B2 HfRu (Pm-3m); PET-OMat-S (machine-learned potential); cell volume V 34.09 Å³; number of atoms in the cell 2
Sc2Rh (P4/mmm); DFT-r2SCAN; cell volume V 232.7 Å³; number of formula units Z 4
InSbGeSe4 (R3m); vdW-DF2; cell volume V (hexagonal axes, Z = 3) 618.2 Å³
elpasolite Cs2AgInCl6; r²SCAN0; cell volume V (40 atoms) 1158 Å³; volume per atom 28.95 Å³
IrB2 (P63/mmc); DFT-r2SCAN; cell volume V 57.00 Å³; number of formula units Z 2
ReZr2S2Se4 (P3m1); r²SCAN+rVV10; cell volume V 212.0 Å³; number of formula units Z 1
ScAg5 (F-43m); DFT (LDA); cell volume V 418.4 Å³; number of atoms in the cell 24
K2BaIrO5 (Immm); DFT-r2SCAN; cell volume V 287.3 Å³; number of formula units Z 2; volume per atom 15.96 Å³
Sr2ZnGeN (P21/m); DFT-PBEsol; cell volume V (10 atoms) 226.1 Å³; volume per atom 22.61 Å³
Rb3Re3AuAs3 (P63/m); r²SCAN+rVV10; cell volume V 562.4 Å³; number of atoms in the cell 20
Cu3BiSe4 (C2/m); DFT-r2SCAN; cell volume V (Z = 2) 328.6 Å³
Pd2PSb2Cl (P21); DFT-r2SCAN; cell volume V 249.1 Å³; number of atoms in the cell 12
NaCaRhH6 (F-43m); DFT-r2SCAN; cell volume V 366.8 Å³; number of formula units Z 4; volume per atom 10.19 Å³
Sc4InGa (Amm2); DFT-PBEsol; cell volume V 252.8 Å³; number of formula units Z 2
AgNiAl3 (P3m1); revPBE; cell volume V (5 atoms) 80.92 Å³; volume per atom 16.18 Å³
columbite TiO2; DFT-r2SCAN; cell volume V (Z = 4) 123.2 Å³; volume per atom 10.27 Å³
Zr3V (Fm-3m); SevenNet-0 (machine-learned potential); cell volume V (16 atoms) 330.7 Å³
In3GaTeSe3 (Pm); DFT-r2SCAN; cell volume V 225.9 Å³; number of formula units Z 1
C12H23NO4 (Cc); r²SCAN+rVV10; cell volume V (160 atoms) 1267 Å³
GeVSe3 (P21/m); r²SCAN+rVV10; cell volume V (10 atoms) 216.9 Å³; volume per atom 21.69 Å³
magnesite (MgCO3) (R-3c); DFT (LDA); cell volume V (hexagonal axes, 30 atoms) 267.1 Å³
Mn2Ru4GaGe (R-3m); DFT-r2SCAN; cell volume V (hexagonal axes) 318.2 Å³; number of atoms in the cell 24
Sc2GaAlO6 (Cm); DFT-PBE; cell volume V (20 atoms) 228.1 Å³
Ta2WNiSe (P4/nmm); r²SCAN+rVV10; cell volume V (Z = 2) 166.6 Å³; volume per atom 16.66 Å³
YH2S2Cl (P21/m); DFT-r2SCAN; cell volume V 228.1 Å³; number of formula units Z 2
Ta8Rh2GaSn (P422); DFT-r2SCAN; cell volume V 210.8 Å³; number of atoms in the cell 12
Zn3S2Se (P31m); DFT-PBEsol; cell volume V 242.7 Å³; number of formula units Z 2
NaNbS2 (P63/mmc); r²SCAN+rVV10; cell volume V 141.4 Å³; number of atoms in the cell 8; volume per atom 17.67 Å³
L12 TiIr3; MACE-MPA-0 (machine-learned potential); cell volume V 58.45 Å³; number of formula units Z 1
MnRhAgSn (F-43m); DFT-PBEsol; cell volume V 256.1 Å³; number of atoms in the cell 16
GaAlF6 (P312); DFT-r2SCAN; cell volume V 82.08 Å³; number of formula units Z 1
low-cristobalite AlPO4 (C2221); DFT-PBEsol; cell volume V 367.7 Å³; number of atoms in the cell 24